DFT results

According to r2SCAN, O15Pb5Ti3Zr2 (Pmm2, orthorhombic) (remark: signs depend on the cell's orientation) has a second-harmonic generation coefficient d31 of -14.2 pm/V, a second-harmonic generation coefficient d32 of -12.9 pm/V and a second-harmonic generation coefficient d33 of 0.68 pm/V. According to r2SCAN, F3MoNa3O3 (R3, rhombohedral) (remark: signs depend on the cell's orientation) has a second-harmonic generation coefficient d33 of -2.16 pm/V, a second-harmonic generation coefficient d31 of -0.55 pm/V, a second-harmonic generation coefficient d22 of 0.16 pm/V and a second-harmonic generation coefficient d11 of -0.16 pm/V. At the r2SCAN level, CuAlGeSe4 (I-4) (remark: signs depend on the cell's orientation) shows a second-harmonic generation coefficient d14 of 45.0 pm/V and a second-harmonic generation coefficient d31 of 2.40 pm/V. According to r2SCAN, half-Heusler NiSnTi (F-43m, cubic) (remark: signs depend on the cell's orientation) has a second-harmonic generation coefficient d14 of -23.5 pm/V.